Within PBEsol+DMFT, ordered ScTa₀.₅Nb₀.₅Ge (P4̄m2, No. 115) is found to have a Sommerfeld coefficient γ of 9.492 mJ/(mol K²).

Y3In5 (Cmmm) was studied in r2SCAN meta-GGA, where its E_hull equals 64 meV/atom, its atomisation energy per atom equals 3.60 eV/atom, its DOS at the Fermi level equals 0.44 per eV per atom, its bare Sommerfeld coefficient equals 8.40 mJ/(mol K²) and its density equals 6.81 g/cc.

Within r2SCAN meta-GGA, AlGaRuNi (Pmmm, No. 47) is found to have an E_hull of 2 meV/atom, an atomisation energy per atom of 4.94 eV/atom, a DOS at the Fermi level of 0.24 per eV per atom, a bare Sommerfeld coefficient of 2.24 mJ/(mol K²) and a density of 8.44 g/cc.

Within PBEsol+DMFT, FePrSi (P4/nmm, No. 129) is found to have a Sommerfeld coefficient γ of 8.703 mJ/(mol K²).